{"compound": "CaGeTe2", "space_group": "No. 166", "method": "r2SCAN+rVV10", "remark": "the crystal is unstable", "tellurium release energy referenced to solid Te [eV per Te atom]": -0.27}